DFT results

monoclinic tungsten trioxide (P2_1/c), tungsten-site niobium; r²SCAN, against HSE06's band edges; donor transition level below the conduction band minimum: 1.88 eV; depth of the defect's deepest level from the nearer band edge: 1.02 eV; acceptor transition level of the dopant relative to the valence-band maximum: 1.02 eV
Sr2TiGeO6 (Fm-3m), Na on Sr's site; r²SCAN, against HSE06's band edges; donor transition level below the conduction band minimum: 4.14 eV; acceptor transition level of the dopant relative to the valence-band maximum: 0.35 eV; depth of the defect's deepest level from the nearer band edge: 0.35 eV
magnesium aluminate (MgAl2O4) (P3m1), oxygen-site nitrogen; r²SCAN, against HSE06's band edges; donor transition level below the conduction band minimum: 5.62 eV
Sr2GeO4 (Pna21), interstitial Ni; r²SCAN, against HSE06's band edges; donor transition level below the conduction band minimum: 1.67 eV; acceptor ionization energy ΔE_A from the valence band edge: 4.49 eV; depth of the defect's deepest level from the nearer band edge: 2.27 eV
AsSe2 (C2), interstitial H; r²SCAN+rVV10, against HSE06's band edges; donor transition level below the conduction band minimum: 0.98 eV; acceptor ionization energy ΔE_A from the valence band edge: 0.79 eV; depth of the defect's deepest level from the nearer band edge: 0.79 eV; defect formation energy of interstitial hydrogen in the +1 charge state for E_F at the top of the valence band: 0.62 eV